1. AlAs₂B in I-42d, #122: DFT-r2SCAN unit cell volume 286.7 Å³, number of atoms in the cell 16
2. rhombohedral GaLaO₃: DFT-PBE volume of the conventional unit cell (hexagonal axes, Z = 6) 368.9 Å³